Simulation summary

compound & space group & functional & bulk modulus B [GPa] \\
\hline
In1 Sc1 Se2 & R3̄m & SevenNet-0 (machine-learned potential) & 38 \\